Cr₂O₅ (C2/c, no. 15) by DFT-r2SCAN → volume of the unit cell 266.6 Å³, number of formula units Z 4, volume per atom 9.520 Å³
ordered Ga₀.₈Al₀.₂P₀.₈As₀.₂ (I4̄m2, no. 119) by PET-OMAD-S (machine-learned potential) → volume of the unit cell 413.5 Å³, number of atoms in the cell 20